Simulation summary

crystal; space group; case; theory; mean hole mass in HSE06 [mₑ]
CdAl4As4Se; R3m; -; HSE06 with spin-orbit coupling where it matters, averaged at 300 K, over all directions; 0.66
Be2Ge2AsP3; C2; carriers: holes; HSE06 with spin-orbit coupling where it matters, averaged at 300 K, over all directions; 0.38
Sr2Cd2SbAsF2; P4mm; -; HSE06 with spin-orbit coupling where it matters, averaged at 300 K, over all directions; 0.45